{"compound": "In₆N₃S₂O", "space_group": "C2/m", "method": "HSE12s+SOC", "unit-cell volume (24 atoms) [Å³]": 379.6}
{"compound": "IrRh6In", "space_group": "P4/mmm", "method": "r²SCAN", "unit-cell volume (8 atoms) [Å³]": 116.1}
{"compound": "TiSSe", "space_group": "P6₃mc", "method": "rev-vdW-DF2", "unit-cell volume [Å³]": 124.0, "number of formula units Z": 2}
{"compound": "MgZn4S5", "space_group": "I-4", "method": "r²SCAN+rVV10", "unit-cell volume (20 atoms) [Å³]": 398.8}
{"compound": "Hf3Pb2C2", "space_group": "R-3m", "method": "r²SCAN", "unit-cell volume (hexagonal axes) [Å³]": 399.2, "number of atoms in the cell": 21, "volume per atom [Å³]": 19.01}
{"compound": "K5NCl2", "space_group": "P4/mmm", "method": "SevenNet-0 (machine-learned potential)", "unit-cell volume (8 atoms) [Å³]": 321.5, "volume per atom [Å³]": 40.19}
{"compound": "TiSn₂O₆", "space_group": "Pnn2", "method": "HSE", "unit-cell volume [Å³]": 207.0, "number of atoms in the cell": 18}
{"compound": "CdPSeS₂", "space_group": "C2/m", "method": "rVV10", "unit-cell volume [Å³]": 481.8, "number of formula units Z": 4}
{"compound": "Lu₂Se₃", "space_group": "P3̄m1", "method": "HSE12", "unit-cell volume (5 atoms) [Å³]": 147.8, "volume per atom [Å³]": 29.57}
{"compound": "ZrW3Si4", "space_group": "Pmm2", "method": "PET-OMAD-S (machine-learned potential)", "remark": "doubtful: it relaxed to a cell whose proportions differ from the given one's by over 8%", "unit-cell volume (8 atoms) [Å³]": 124.0}
{"compound": "LiCdAl3As4", "space_group": "P-43m", "method": "r²SCAN+rVV10", "unit-cell volume [Å³]": 198.2, "number of formula units Z": 1, "volume per atom [Å³]": 22.02}
{"compound": "KCdAs", "space_group": "P4/nmm", "method": "r²SCAN+rVV10", "unit-cell volume (Z = 2) [Å³]": 161.7}
{"compound": "HfNiRhAu", "space_group": "Pmmm", "method": "r²SCAN", "unit-cell volume [Å³]": 60.32, "number of atoms in the cell": 4}
{"compound": "RuNi₃Si₂", "space_group": "P6̄m2", "method": "PET-OMat-S (machine-learned potential)", "unit-cell volume [Å³]": 70.40, "number of atoms in the cell": 6, "volume per atom [Å³]": 11.73}
{"compound": "CaLa2Ni4Ga2", "space_group": "C2/m", "method": "GGA-PBEsol", "unit-cell volume [Å³]": 336.8, "number of formula units Z": 2, "volume per atom [Å³]": 18.71}
{"compound": "CaSnN₂", "space_group": "P4/nmm", "method": "HSE", "unit-cell volume (Z = 2) [Å³]": 124.9}
{"compound": "AlNbO₄", "space_group": "F4̄3m", "method": "r²SCAN", "unit-cell volume (24 atoms) [Å³]": 566.4, "volume per atom [Å³]": 23.60}
{"compound": "K₁₃Fe₁₇O₃₂", "space_group": "I4̄", "method": "r²SCAN+U", "unit-cell volume (Z = 2) [Å³]": 1972}
{"compound": "Nb₁₀W", "space_group": "C2/m", "method": "GFN1-xTB (tight binding)", "unit-cell volume [Å³]": 412.6, "number of atoms in the cell": 22}
{"compound": "YScBN3", "space_group": "Imm2", "method": "r²SCAN", "unit-cell volume [Å³]": 142.5, "number of atoms in the cell": 12}
{"compound": "VPdGe", "space_group": "Pnma", "method": "GGA-PBEsol", "unit-cell volume (Z = 4) [Å³]": 173.8}
{"compound": "YTa₂N₄", "space_group": "Cmcm", "method": "r²SCAN", "unit-cell volume (28 atoms) [Å³]": 326.8, "volume per atom [Å³]": 11.67}
{"compound": "ZrAs₂", "space_group": "Pnma", "method": "GGA-PBE", "unit-cell volume [Å³]": 232.6, "number of formula units Z": 4}
{"compound": "CsRb₄I₂Cl₃", "space_group": "Immm", "method": "PET-OMAD-S (machine-learned potential)", "unit-cell volume [Å³]": 831.4, "number of atoms in the cell": 20, "volume per atom [Å³]": 41.57}
{"compound": "Sc₂AlN₃", "space_group": "C2/m", "method": "r²SCAN", "unit-cell volume [Å³]": 248.9, "number of formula units Z": 4}
{"compound": "LiAu₂", "space_group": "P6/mmm", "method": "PBE+D3(BJ)", "unit-cell volume (Z = 1) [Å³]": 51.17, "volume per atom [Å³]": 17.06}
{"compound": "TiGe₂O₆", "space_group": "P4₂/mnm", "method": "r²SCAN+U", "unit-cell volume (Z = 2) [Å³]": 174.8}
{"compound": "NaCrO2", "space_group": "C2/m", "method": "GGA-PBEsol", "unit-cell volume [Å³]": 79.96, "number of formula units Z": 2}
{"compound": "Zn₅Te₄Se", "space_group": "P3m1", "method": "r²SCAN+rVV10", "unit-cell volume (20 atoms) [Å³]": 541.4}
{"compound": "WOCl4", "space_group": "I4", "method": "PET-OMATPES (a learned potential that was trained on r²SCAN), at its own relaxed structure and not DFT's", "unit-cell volume (Z = 2) [Å³]": 306.6}
{"compound": "Ba₅Ga", "space_group": "P4/mmm", "method": "r²SCAN", "unit-cell volume [Å³]": 327.9, "number of formula units Z": 1}
{"compound": "Li4AgCl5", "space_group": "Immm", "method": "GGA-PBE", "unit-cell volume [Å³]": 367.1, "number of formula units Z": 2}